Calculations on CsAgPtF6 (space group No. 149) with DFT-r2SCAN yield a hull distance of 27 meV per atom, a cohesive energy of 3.51 eV atom⁻¹, a mass per unit volume of 4.78 g cm⁻³ and a heat of formation with spin-orbit effects included of -1.915 eV atom⁻¹. Calculations on C15H15Hf (space group No. 176) with r²SCAN+rVV10 yield a hull distance of 200 meV per atom, a cohesive energy of 5.10 eV atom⁻¹, a mass per unit volume of 2.31 g cm⁻³ and a heat of formation with spin-orbit effects included of -0.027 eV atom⁻¹. Calculations on TlIn4Br5 (space group No. 71) with r²SCAN+rVV10 yield a hull distance of 68 meV per atom, a cohesive energy of 2.75 eV atom⁻¹, a mass per unit volume of 5.00 g cm⁻³ and a heat of formation with spin-orbit effects included of -0.692 eV atom⁻¹. Calculations on La3MnWO6S3 (space group No. 176) with DFT-r2SCAN yield a hull distance of 0.0 meV per atom, a cohesive energy of 6.26 eV atom⁻¹, a mass per unit volume of 6.53 g cm⁻³ and a heat of formation with spin-orbit effects included of -2.766 eV atom⁻¹.